Task: estimate the LDA result for Kr [P63/mmc].
Answer: cell volume 75.13 Å³ and number of atoms in the cell 2

Task: estimate the r²SCAN+D3(BJ)-ATM result for Mg₆GeO₈ [Fm-3m, no. 225].
Answer: cell volume 584.6 Å³ and number of atoms in the cell 60

Q: What does r2SCAN give for GaB4O6N [P63mc]?
A: The cell volume (24 atoms) is 187.4 Å³.

Q: What does rVV10 give for ZnWSe₄ [C2/c, no. 15]?
A: The cell volume (Z = 4) is 622.3 Å³.

Q: What does HSE06 give for Ta2RuGe2 [P4/mbm]?
A: The cell volume (10 atoms) is 158.1 Å³.

Task: estimate the MACE-MPA-0 (machine-learned potential) result for HgSiSb2 [P4/mmm].
Answer: cell volume 110.9 Å³ and number of formula units Z 1

Task: estimate the B3LYP result for orthorhombic silver chromate.
Answer: cell volume 423.6 Å³ and number of atoms in the cell 28

Task: estimate the PBE result for LuAg2In [Fm-3m].
Answer: cell volume 333.8 Å³, number of atoms in the cell 16 and volume per atom 20.86 Å³

Q: What does PBE give for TaNbN2 [Pmm2]?
A: The cell volume is 43.82 Å³ and the number of formula units Z is 1.

Task: estimate the r²SCAN+D3(BJ) result for TiPt2Se3Te3 [P3m1].
Answer: cell volume 212.7 Å³, number of atoms in the cell 9 and volume per atom 23.63 Å³

Task: estimate the PBEsol result for PbSn3Se3S [Amm2].
Answer: cell volume 417.7 Å³ and number of atoms in the cell 16

Q: What does r²SCAN+rVV10 give for Sr₂MgAs₂ [Ibam, no. 72]?
A: The cell volume is 563.4 Å³ and the number of atoms in the cell is 20.

Task: estimate the PET-MAD-S 1.6 (machine-learned potential) result for Fr2Na3Br5 [C2/m].
Answer: cell volume 723.8 Å³ and number of atoms in the cell 20

Task: estimate the LDA result for ScFeCl₆ [R3, no. 146].
Answer: cell volume (hexagonal axes) 527.5 Å³ and number of atoms in the cell 24

Task: estimate the r2SCAN result for V₄SiC₃ [P6₃/mmc, no. 194].
Answer: cell volume (Z = 2) 161.3 Å³

Q: What does HSE06 give for TaNbW₂Co₈ [P3m1, no. 156]?
A: The cell volume (12 atoms) is 143.3 Å³.

Task: estimate the r2SCAN result for Cs₅ClI₄ [Immm, no. 71].
Answer: cell volume 1113 Å³ and number of formula units Z 2

Task: estimate the PBE result for Y2ScInN4 [I-4m2].
Answer: cell volume 217.5 Å³ and number of atoms in the cell 16

Q: What does LDA give for LiAg [P4/mmm, no. 123]?
A: The cell volume is 28.33 Å³ and the number of atoms in the cell is 2.

Q: What does r2SCAN give for akimotoite (MgSiO3) [R-3]?
A: The cell volume (hexagonal axes, 30 atoms) is 262.3 Å³.

Task: estimate the r2SCAN result for Ca₃Al₃N₅ [P-1, no. 2].
Answer: cell volume (22 atoms) 290.4 Å³

Q: What does r2SCAN give for BiFeO4 [P2/c]?
A: The cell volume is 141.4 Å³ and the number of atoms in the cell is 12.

Task: estimate the r2SCAN result for YBi₂O₄Te [P4/mmm, no. 123].
Answer: cell volume 150.7 Å³, number of formula units Z 1 and volume per atom 18.84 Å³

Task: estimate the LDA result for monoclinic germanium phosphide [C2/m, no. 12].
Answer: cell volume 457.4 Å³, number of atoms in the cell 24 and volume per atom 19.06 Å³